At the r²SCAN + spin-orbit coupling level, Li2CeP2 (space group P-3m1) (remark: The undoped crystal's own electrons and holes change the coefficient by 10 μV/K or more up to 10¹⁸ per cm³ at 600 K and up to 10¹⁹ at 900 K, and the second set's often at heavier doping and lower temperature too. Those values hang on the gap, and on giving electrons and holes the same relaxation time. r2SCAN usually makes a gap too narrow. HSE06 gives these bands a gap of 1.36 eV) shows a undoped Seebeck coefficient (600 K) of 790 μV/K and a undoped Seebeck coefficient (900 K) of 562 μV/K. At the r²SCAN level, Mg3TaRh4 (001) (space group Pmmm) (Mg termination above Rh) shows a work function of 4.0 eV.